Simulation summary

BaPdSe [Cmcm]
functional: GAM
cell volume: 335.9 Å³
number of atoms in the cell: 12
volume per atom: 28.00 Å³

LaRhGa2 [No. 65]
functional: r²SCAN
cell volume: 333.3 Å³
number of formula units Z: 4